DFT results

r²SCAN+rVV10 on a learned potential's paths run on Ta3Se2 (space group Aem2), Se migration by the interstitial mechanism, charge: -2, path: the easiest finished: migration energy = 1.82 eV
r2SCAN run on diamond-cubic Ge, diffusion of interstitial As, 1+ charge state finished: ΔEm for 3D migration = 0.20 eV
r2SCAN run on orthorhombic Si2N2O, diffusion of interstitial Li, 1+ charge state finished: migration barrier Em in the [0 0 1] direction = 0.15 eV, upper bound to the energy barrier for 2D migration in the (1 0 0) plane = 2.26 eV
RPA+ on HSE06's orbitals run on θ-Al2O3, vacancy-mediated O self-diffusion, 2+ charge state (remark: not checked against measurements) finished: migration barrier for a nearest-neighbor hop of 2.54 Å = 1.93 eV